Calculated properties

formula	theory	work per unit area to rigidly separate the interface [J/m^2]	height of the monolayer above the substrate surface [angstrom]	contact work function [eV]	shift of the vacuum level caused by the 2D overlayer [eV]
As (0001)/single-layer ZrSe₂ junction	r2SCAN+rVV10	0.391	2.74	4.54	0.591